DFT (r2SCAN) predicts that Ca3IrCu2 [Pnma, #62] has a N(EF) of 0.64 per eV per atom.

DFT (r2SCAN) predicts that MnFeCoAl [F-43m, #216] has a N(EF) of 0.59 per eV per atom.

r2SCAN+rVV10 predicts that AgInBi [Immm, #71] has a N(EF) of 0.42 per eV per atom.

DFT (r2SCAN) gives Ir2FeAl [P4/mmm] a N(EF) of 0.36 per eV per atom.

DFT (r2SCAN) gives BaMgCu [P-62m] a N(EF) of 0.74 per eV per atom.

DFT (r2SCAN) predicts that LaMg5Ga3 [Cmcm, #63] has a N(EF) of 0.36 per eV per atom.

DFT (r2SCAN) predicts that CaMgCu [P21/c, #14] has a N(EF) of 0.51 per eV per atom.

r2SCAN+rVV10 predicts that SnTe [Cmcm] has a N(EF) of 0.009 per eV per atom.

r2SCAN+rVV10 gives BaSr2BiN [P4/mmm, #123] a N(EF) of 0.016 per eV per atom.

DFT (r2SCAN) gives Nb2FeB2 [P4/mbm, #127] a N(EF) of 0.32 per eV per atom.

DFT (r2SCAN) predicts that Ba2Au3Ga4Si [P-4m2, #115] has a N(EF) of 0.51 per eV per atom.

DFT (r2SCAN) predicts that Y2Pt9Ge [P4/mmm, #123] has a N(EF) of 0.52 per eV per atom.

DFT (r2SCAN) predicts that Ni2IrZn6 [P-3m1] has a N(EF) of 0.45 per eV per atom.

DFT (r2SCAN) gives Hf3NiIr2GaAl2 [Amm2, #38] a N(EF) of 0.27 per eV per atom.

DFT (r2SCAN) predicts that CaEu2ReO6 [P21/c, #14] has a N(EF) of 0.60 per eV per atom.

DFT (r2SCAN) gives VRu2Zn [Fm-3m, #225] a N(EF) of 0.84 per eV per atom.

DFT (r2SCAN) gives BaAu2Zn3 [C2/m, #12] a N(EF) of 0.33 per eV per atom.

DFT (r2SCAN) gives SrAg2P2 [I4/mmm, #139] a N(EF) of 0.30 per eV per atom.

DFT (r2SCAN) predicts that Hf4Fe5Al [P4/mmm, #123] has a N(EF) of 0.29 per eV per atom.

DFT (r2SCAN) gives Cu6AlO8Cl [R-3m, #166] a N(EF) of 0.098 per eV per atom.

DFT (r2SCAN) predicts that Ca3IrN3 [P63/m, #176] has a N(EF) of 0.48 per eV per atom.

DFT (r2SCAN) predicts that YbFe4Al8 [I4/mmm, #139] has a N(EF) of 0.54 per eV per atom.

DFT (r2SCAN) predicts that Sc4SnS2 [Cmcm, #63] has a N(EF) of 0.61 per eV per atom.

DFT (r2SCAN) predicts that Sc8MnZn2 [C2/m, #12] has a N(EF) of 0.64 per eV per atom.

DFT (r2SCAN) gives La2TlGe2 [P4/mbm, #127] a N(EF) of 0.41 per eV per atom.

DFT (r2SCAN) gives MgAg8Ga6 [R-3, #148] a N(EF) of 0.31 per eV per atom.

DFT (r2SCAN) gives Au2CuGe [P4/mmm, #123] a N(EF) of 0.28 per eV per atom.

DFT (r2SCAN) gives YAg6O8Cl [Fm-3m] a N(EF) of 0.60 per eV per atom.

DFT (r2SCAN) predicts that Au4SnSb [F-43m] has a N(EF) of 0.29 per eV per atom.

DFT (r2SCAN) gives Y2PdSi3 [Fmmm, #69] a N(EF) of 0.45 per eV per atom.

DFT (r2SCAN) predicts that TaNiAu2 [P4mm, #99] has a N(EF) of 0.61 per eV per atom.

DFT (r2SCAN) predicts that SrNiSn [C2/m, #12] has a N(EF) of 0.61 per eV per atom.